DFT results

| Formula | Symmetry | Case | measured | Theory | Result |
|---|---|---|---|---|---|
| LuIn2GaO6 | R3 | neutral Ga monovacancy, 40-atom cell | - | DFT-PBE | theoretical largest Eg near the Fermi energy 1.840 eV; theoretical HOMO-LUMO gap 0.000 eV |
| Cu2TiBr6 | C2/m | - | - | r2SCAN+rVV10 | volume per atom 26 A^3/atom |
| zinc-blende BeS | F-43m | +2.4% uniaxial strain along [111], other dimensions held | unstrained BeS (F-43m): band gap 5.5 eV | DFT-PBEsol | theoretical E_gap 2.9 eV |
| Be18Al2C9N2 | R3m | - | - | DFT (r2SCAN) | calculated density 2.61 g/cm3; E_coh 5.39 eV per atom |
| Cs3PaS4 | Pnma | - | - | r2SCAN+rVV10 | calculated density 4.07 g/cm3; decomposition energy (negative if stable) 110 meV/atom; E_coh 4.25 eV per atom |
| ErNbC2 | R-3m | - | - | PBE+U | theoretical E_gap 0.0 eV |
| GeC4F3 | P2 | - | - | r2SCAN+rVV10 | formation energy per atom -1.2 eV per atom |
| Rb4I3Br | Pm-3m | - | - | DFT-PBEsol | bulk modulus B 12 GPa |